As5 P1 Sn6 (space group No. 8)
functional: rev-vdW-DF2
remark: doubtful: it includes the strain energy of another functional's geometry
formation energy referenced to the C2/m phases of SnP and SnAs: 2.146 meV atom⁻¹